Computed values

SrAg₂ZrF₈ (No. 47) by r²SCAN shifted to the HSE06 gap → a-axis refractive index at 589 nm 1.60, refractive index along the b axis at 589 nm 1.62, index of refraction for c-polarized light (589 nm) 1.61
LaNd₃Al₄O₁₂ (No. 155) by r²SCAN shifted to the HSE06 gap → refractive index perpendicular to the c axis at 589 nm 2.04, index of refraction for c-polarized light (589 nm) 2.01
Na₂SnAs₂Se₆ (No. 147) by r²SCAN+rVV10 shifted to the HSE06 gap → refractive index perpendicular to the c axis at 589 nm 3.52, index of refraction for c-polarized light (589 nm) 2.89
NaPaNp₂O₈ (No. 5) by r²SCAN shifted to the HSE06 gap → refractive index along the b axis at 589 nm 2.10, refractive index at 589 nm for light polarized at 59° to a 2.21, refractive index at 28° from [001] at a wavelength of 589 nm 2.46
Hg₂SnS₂Br₂ (No. 14) by r²SCAN+rVV10 shifted to the HSE06 gap → refractive index at 15° from [001] at a wavelength of 589 nm 2.60, refractive index along the b axis at 589 nm 2.68, refractive index at 589 nm for light polarized at 19° to a 2.69
Tl2AcNpSe4 (P2/m) by r²SCAN+rVV10 shifted to the HSE06 gap → index of refraction at 589 nm for light polarized perpendicular to the ab-plane 2.77, a-axis refractive index at 589 nm 2.92, refractive index along the b axis at 589 nm 3.40
Mg2TaPd3Sb3 (Cc) by r²SCAN shifted to the HSE06 gap → refractive index at 589 nm nearly parallel to a* 4.20, refractive index at 5° from [001] at a wavelength of 589 nm 4.30, refractive index along the b axis at 589 nm 4.55
Tl₆PbBr₈ (No. 148) by r²SCAN shifted to the HSE06 gap + SOC → refractive index perpendicular to the c axis at 589 nm 2.42, index of refraction for c-polarized light (589 nm) 2.44
C₁₄H₁₃N₃O₂S (No. 2) by r²SCAN+rVV10 shifted to the HSE06 gap → refractive index at 589 nm for light polarized at 19° to a 1.60, refractive index at 48° from [001] at a wavelength of 589 nm 2.03, RI at 589 nm (vibration direction 34° from b) 2.26
BrF₅ (No. 36) by r²SCAN+rVV10 shifted to the HSE06 gap → a-axis refractive index at 589 nm 1.72, refractive index along the b axis at 589 nm 1.59, index of refraction for c-polarized light (589 nm) 1.67
Sr₁₇Ge₆N₁₄ (No. 2) by r²SCAN shifted to the HSE06 gap → refractive index at 589 nm for light polarized at 42° to a 2.35, RI at 589 nm (vibration direction 42° from b) 2.56, refractive index at 46° from [001] at a wavelength of 589 nm 3.08
Pb₂V₃O₉ (No. 1) by r²SCAN+U shifted to the HSE06 gap → refractive index at 589 nm for light polarized at 21° to a 2.26, refractive index at 49° from [001] at a wavelength of 589 nm 2.27, refractive index at 41° from [001] at a wavelength of 589 nm 2.31
Rb₂TlIrO₄ (No. 119) by r²SCAN shifted to the HSE06 gap → refractive index perpendicular to the c axis at 589 nm 2.18, index of refraction for c-polarized light (589 nm) 1.68
Sr₂N₂S (No. 15) by r²SCAN shifted to the HSE06 gap → refractive index at 39° from [001] at a wavelength of 589 nm 2.24, refractive index at 589 nm for light polarized at 26° to a 2.41, refractive index along the b axis at 589 nm 4.03
CaMgSn (P21/m) by r²SCAN shifted to the HSE06 gap → refractive index at 589 nm for light polarized at 31° to a 4.86, refractive index at 31° from [001] at a wavelength of 589 nm 4.95, refractive index along the b axis at 589 nm 5.20
Pr₃Si₂S₈Br (No. 15) by r²SCAN shifted to the HSE06 gap → refractive index at 589 nm for light polarized at 10° to a 2.46, refractive index along the b axis at 589 nm 2.46, n(589 nm) nearly ⊥ ab 2.49
C₁₅H₃₀O₄ (No. 1) by r²SCAN+rVV10 shifted to the HSE06 gap → RI at 589 nm (vibration direction 41° from b) 1.60, refractive index at 589 nm for light polarized at 43° to a 1.60, refractive index at 32° from [001] at a wavelength of 589 nm 1.62
Mg5(CO3)4(OH)2·4H2O (P21/c) by r²SCAN+rVV10 shifted to the HSE06 gap → refractive index at 589 nm for light polarized at 21° to a 1.53, refractive index at 45° from [001] at a wavelength of 589 nm 1.55, refractive index along the b axis at 589 nm 1.56 [experimental value: refractive index = 1.527 (hydromagnesite, single crystal, at 589 nm)]
C₁₄H₁₀Cl₂Fe₂O₄Si (No. 15) by r²SCAN+rVV10 shifted to the HSE06 gap → refractive index at 589 nm for light polarized at 45° to a 1.83, refractive index along the b axis at 589 nm 1.92, refractive index at 14° from [001] at a wavelength of 589 nm 1.97
Tl₄Y₃BiS₈ (No. 166) by r²SCAN shifted to the HSE06 gap + SOC → refractive index perpendicular to the c axis at 589 nm 3.31, index of refraction for c-polarized light (589 nm) 3.46
PbPuO₄ (No. 57) by r²SCAN shifted to the HSE06 gap → a-axis refractive index at 589 nm 2.67, refractive index along the b axis at 589 nm 2.97, index of refraction for c-polarized light (589 nm) 3.37
Ba₂GeP₂ (No. 14) by r²SCAN+rVV10 shifted to the HSE06 gap → refractive index at 589 nm nearly parallel to a* 2.60, refractive index along the b axis at 589 nm 3.39, refractive index at 4° from [001] at a wavelength of 589 nm 4.26
Ca₂NpO₄ (No. 55) by r²SCAN shifted to the HSE06 gap → a-axis refractive index at 589 nm 1.92, refractive index along the b axis at 589 nm 1.94, index of refraction for c-polarized light (589 nm) 1.97
C₁₇H₁₂N₂ (No. 2) by r²SCAN+rVV10 shifted to the HSE06 gap → refractive index at 37° from [001] at a wavelength of 589 nm 1.55, RI at 589 nm (vibration direction 33° from b) 1.90, refractive index at 59° from [001] at a wavelength of 589 nm 2.40